At the r2SCAN level, Cu₅As (space group Cmme) shows a Cu 3d projected DOS at the Fermi level (states/eV per Cu atom) of 0.089, an As 4s projected DOS at the Fermi level (states/eV per As atom) of 0.063 and an As 4p projected DOS at the Fermi level (states/eV per As atom) of 0.36.
According to HSE06, Na₂BeTe₂ (space group Ibam) has a computed energy band gap of 2.98 eV.
At the r2SCAN level, Ru-99 Mossbauer data on Sr₆RhRu₂O₁₂ (space group C2/m) shows an isomer shift at Ru nuclei with respect to a metallic Ru absorber of -0.16 mm/s, a quadrupole coupling eQV_zz at the Ru site of 0.63 mm/s, a zz component of the Ru electric-field-gradient tensor in its principal axis system of 8.16 ×10²¹ V/m² and an EFG asymmetry parameter η at the Ru site of 0.34.
According to r²SCAN+U, MgMnV₄O₁₂ (space group C2) has a VB effective density of states at 300 K of 6.6e+20 cm⁻³, a separation of the two highest valence bands in the VBM spin channel of 0.07 eV and an energy distance to the opposite-spin VBM of 1.39 eV.
At the PBEsol level, the (010) surface of Fe2P2O7 (space group C2/m) (4.0 Å film) shows a computed energy band gap of 0.64 eV.
According to HSE06, a Ga(Sn)-Ga(Sn) pair in tetragonal rutile stannic oxide (remark: shallow levels aren't counted) has a most negative stable charge state of -2 e.
At the LAK level, AlAsSiS (space group P3m1) ((0001) biaxial strain, ε = -0.5%) shows a hole conductivity effective mass (directional harmonic mean) of 0.586 mₑ and a median optical transition energy of 5.565 eV.
According to r²SCAN+rVV10, KCuUSe₃ (space group Cmcm) has a magnetization of 0.15 T.
At the r2SCAN level, silver tantalate (space group R3̄) shows a crystal density of 8.23 g/cc and an E_coh of 6.08 eV atom⁻¹. Experimentally, AgTaO3 (perovskite type) has a density of 9.244 g/cm³ (X-ray cell volume).
At the r2SCAN level, a (101̄)-oriented surface of ordered Hf₀.₇₅Zr₀.₂₅O₂ (space group P1) (top layer 2 O, then O and Hf and, on the other side, top layer 2 O, then O and Zr) shows an averaged surface energy E_surf of 1.76 J m⁻², an occupied surface-state energy referenced to the valence band top of 0.47 eV and a mean direction-averaged surface stress (tensile positive) of -0.7 N/m.
According to r2SCAN, ordered In₀.₅Al₀.₅As₀.₅Sb₀.₅ (space group Pm) has an a-axis length of 7.502 Å, a lattice parameter b of 4.338 Å and a cell parameter along the c axis of 10.62 Å.
According to PBEsol, Li₂BeSnTe₄ (space group I4̄) (remark: without LO-TO splitting) has a highest phonon wavenumber at q = 0 (without LO–TO splitting) of 450 1/cm.